Simulation summary

According to DFT-r2SCAN, Ag3NaO2 (Ibam) has a volumetric mass density of 6.61 g/cm³, an E_compound − E_competing phases of -34 meV per atom and an atomization energy per atom of 3.13 eV atom⁻¹. According to DFT-PBEsol, Bi (P63/mmc) has a volumetric mass density of 11.57 g/cm³, an average nearest-neighbor distance of 3.468 Å, a lattice parameter a of 3.468 Å, a unit cell dimension c of 5.758 Å and a min. NN distance for Bi of 3.468 Å. Measurements on Bi (rhombohedral, R-3m) find a density of 9.8 g/cm³ (298 K). According to DFT-r2SCAN, Cr2UO6 (P-31m) has a volumetric mass density of 7.29 g/cm³, an E_compound − E_competing phases of -24 meV per atom and an atomization energy per atom of 6.09 eV atom⁻¹. As measured, Cr2UO6 (phase not stated) has a density of 7.31 g/cm³ (calculated from X-ray cell, powder X-ray diffraction). At the DFT-r2SCAN level, Ni2K2O3 (I4/mmm) shows a volumetric mass density of 2.69 g/cm³, an E_compound − E_competing phases of 262 meV per atom and an atomization energy per atom of 3.84 eV atom⁻¹. According to DFT-r2SCAN, Ca7GeN6 (Pbcn) has a volumetric mass density of 3.33 g/cm³, an E_compound − E_competing phases of -1 meV per atom and an atomization energy per atom of 4.35 eV atom⁻¹. According to DFT-r2SCAN, NaPO3NH3 (P63) has a volumetric mass density of 2.31 g/cm³, an E_compound − E_competing phases of -19 meV per atom and an atomization energy per atom of 4.29 eV atom⁻¹. At the DFT-r2SCAN level, Li2SrMg2P (Cmcm) shows a volumetric mass density of 2.28 g/cm³, an atomization energy per atom of 2.48 eV atom⁻¹ and an electronic DOS g(EF) of 0.201 per eV per atom. At the DFT-r2SCAN level, NiLi2H6 (P-3m1) shows a volumetric mass density of 1.59 g/cm³ and an atomization energy per atom of 2.64 eV atom⁻¹. According to DFT-r2SCAN, Co5ZnAl4 (C2/m) has a volumetric mass density of 6.89 g/cm³, an E_compound − E_competing phases of 31 meV per atom, an atomization energy per atom of 4.35 eV atom⁻¹ and an electronic DOS g(EF) of 0.22 per eV per atom. According to DFT-r2SCAN, TaNaCs2S4 (P21/m) has a volumetric mass density of 3.75 g/cm³, an E_compound − E_competing phases of -15 meV per atom and an atomization energy per atom of 4.27 eV atom⁻¹. According to DFT-PBE, AgBaHoTe3 (Cmcm) has a volumetric mass density of 6.71 g/cm³ and an E_compound − E_competing phases of -25 meV per atom. At the r2SCAN+rVV10 level, CsPTeO6 (P312) shows a volumetric mass density of 4.64 g/cm³, an E_compound − E_competing phases of 121 meV per atom and an atomization energy per atom of 4.38 eV atom⁻¹. According to r2SCAN+U, V4O7 (P-1) has a volumetric mass density of 4.71 g/cm³ and an E_compound − E_competing phases of 1 meV per atom. At the DFT-PBE level, SrCl3 (R-3m) shows a volumetric mass density of 3.22 g/cm³, an E_compound − E_competing phases of 349 meV per atom, an atomization energy per atom of 3.03 eV atom⁻¹ and an electronic DOS g(EF) of 0.42 per eV per atom. At the DFT-r2SCAN level, Ba3AsAt3 (Pmmm) shows a volumetric mass density of 5.45 g/cm³ and an E_compound − E_competing phases of 27 meV per atom. At the r2SCAN+rVV10 level, Ag2PO3 (P-31m) shows a volumetric mass density of 6.30 g/cm³, an E_compound − E_competing phases of 191 meV per atom and an atomization energy per atom of 4.33 eV atom⁻¹.